ZnFe₁.₅V₀.₅O₄ (space group Fd-3m), random substitutional alloy by r²SCAN+U → mean sizes of spin moments in atomic spheres (Fe) 3.99 μB, mean sizes of spin moments in atomic spheres (V) 1.50 μB, mean sizes of spin moments in atomic spheres (O) 0.14 μB
hexagonal La₃CuSiSe₇ (space group P6₃) by r²SCAN → band edge's slope at 300 K (valence edge at a fixed lattice) 0.27 meV/K, band edge's zero point shift (valence edge at a fixed lattice) 51 meV, band edge's shift at 300 K (valence edge at a fixed lattice) 106 meV
tetragonal W₂FeIr₉ (space group P4/mmm) by r²SCAN → sizes of spin moments (with spin-orbit coupling, Fe) 3.46 μB
tetragonal FePt (space group I4₁/amd) by r²SCAN → sizes of spin moments (with spin-orbit coupling, Fe) 3.27 μB, sizes of spin moments (with spin-orbit coupling, Pt) 0.45 μB, net spin moment (with spin-orbit coupling) 3.58 μB per formula unit
orthorhombic ordered YSc₀.₅In₀.₅N₂ (space group Pmmm) by Hartree-Fock → calculated band gap 8.86 eV
CaNi2Al (space group Pmmn) by r²SCAN → field gradient Vzz (Ca) -3.80 ×10²¹ V/m², field gradient's asymmetry (Ca) 0.40, quadrupole coupling size (Ca) 3.75 MHz, highest NQR line (Ca) 0.790 MHz, field gradient Vzz (Ni) 3.22 ×10²¹ V/m², field gradient's asymmetry (Ni) 0.61
tetragonal ordered Mg₀.₅Hg₀.₅S (space group P-4m2) by r²SCAN → powder d 15.3 pm/V, largest d with pump and harmonic polarised alike 20.9 pm/V, Miller ratio 0.153 pm/V
trigonal Zr₅Si₃ (space group P-31m), germanium incorporated on the silicon sublattice (Ge_Si), substituted fraction x = 1/18 by r²SCAN → density of states within about 0.4 eV of the Fermi level 0.478 states/eV per atom
SmAgAs2 (space group P4/nmm) by r²SCAN → nearest neighbours (Ag–As) 2.76 Å, nearest neighbours (As–As) 2.83 Å, nearest neighbours (Sm–As) 3.00 Å
tetragonal HfTi₂N₃ (space group P4/nmm), oxygen incorporated on the nitrogen sublattice (O_N) (next to 6 Ti), substituted fraction x = 1/24 by r²SCAN+rVV10 → density of states within about 0.4 eV of the Fermi level 0.381 states/eV per atom
triclinic Y₂CuGe₄O₁₂ (space group P-1) by HSE → sizes of the largest moments within atomic spheres (Cu) 0.77 μB
orthorhombic PdPtGe₄ (space group Pnc2) by r²SCAN → field gradient Vzz (Pd) 3.47 ×10²¹ V/m², field gradient's asymmetry (Pd) 0.95, quadrupole coupling size (Pd) 55.4 MHz, highest NQR line (Pd) 14.8 MHz